PBEsol predicts that Mg3Ti9O20 [Cm] (remark: the magnetic order is undecided) has a net moment per formula unit of 1.06 μB.
r2SCAN+rVV10 gives Mo₄As₂S₁₁ [#143] a net moment per formula unit of 0.00 μB.
r2SCAN gives Zr₂VSi₂Ge [#65] (remark: another spin order may be lower) a net moment per formula unit of 1.12 μB.
PBE gives Au₂IrV₂C₅ [#44] a net moment per formula unit of 0.00 μB.
PBE0 predicts that Ba₈Sr₂₃TiO₃₂ [#47] (remark: the magnetic order is undecided) has a net moment per formula unit of 2.00 μB.
r2SCAN+U predicts that Nd₂CoMnO₆ [#14] (remark: 4f moments left out) has a net moment per formula unit of 6.0 μB.
r2SCAN predicts that LiSiBO₄ [#82] has a net moment per formula unit of 0.00 μB.
optB88-vdW predicts that NiCo2TiO6 [R3] (remark: another spin order may be lower) has a net moment per formula unit of 2.00 μB.
PBEsol gives TiAlN₂ [#156] a net moment per formula unit of 0.15 μB.
PBE+U gives Ca₆Mn₃FeO₁₂ [#155] (remark: another spin order may be lower) a net moment per formula unit of 4.99 μB.
r2SCAN predicts that GdCoGa₂ [#63] (remark: the magnetic order is undecided) has a net moment per formula unit of 7.29 μB.
r2SCAN gives VTcO6 [P1] a net moment per formula unit of 0.00 μB.